First-principles data

compound  space group  theory  remark  total spin moment per formula unit [μB]
BaCa2N2  P-3m1  DFT-r2SCAN  -  0.00
MgZn₄Se₅  I4̄  DFT-r2SCAN  -  0.00
MnRhO₄  P2₁  vdW-DF-cx  another spin order may be lower  2.26
NbCoP₂  P6̄m2  DFT-PBEsol  -  0.00
GaP₃O₉  Cc  DFT-r2SCAN  -  0.00
Rh₂Co₃Ni  C2/m  TM  another spin order may be lower  7.49
Li₂PbZnO₄  P2/m  r2SCAN+rVV10  -  0.00
BiVSe4  P-6m2  DFT (LDA)  another spin order may be lower  0.64
Pb₂ZnNiO₆  R3  r2SCAN+U  -  0.00
Cr₄As₃  Cm  DFT-r2SCAN  -  0.00
FeF₃  P4₃32  r2SCAN+U  -  0.00
LuGe₂  I4₁/amd  DFT-r2SCAN  -  0.00
Sc8PtZn2  C2/m  DFT-r2SCAN  -  1.42
ZnSiP₂  P4̄m2  DFT-r2SCAN  -  0.00
YCu₃InTc₃O₁₂  R3̄  r2SCAN+U  -  6.0
Cs2ThCl6  P-3m1  DFT-r2SCAN  -  0.00
Mg₂CrF₆  P4₂/mnm  r2SCAN+U  -  4.00
WSb2F  P4/nmm  r2SCAN+rVV10  -  0.00
Ag₂ZnSiO₄  P2₁/c  DFT-r2SCAN  -  0.00
Ba₃Cr₂S₆  R3̄c  DFT-r2SCAN  -  0.00
AgCd2InSe4  I-4  r2SCAN+rVV10  -  0.00
Cu3O4  P4/mnc  r2SCAN+U  -  0.00
CuCdAlTe3  Cm  HSE06+D3  -  0.00
CaBPO5  P3121  DFT-r2SCAN  -  0.00